With HSE06, we obtain for potassium hexafluoroosmate(V) in R3̄m (remark: doubtful: two programs disagree under PBEsol) a mean bond length between the K site and its 12 nearest neighbours of 3.012 Å.